Compound	Space group	Theory	E(⁴T_2) of Cr³⁺ [eV]	Energy of the ⁴T1(F) ligand-field band of trivalent chromium [eV]
NaInGe2O6	C2/c	NEVPT2	1.87	2.85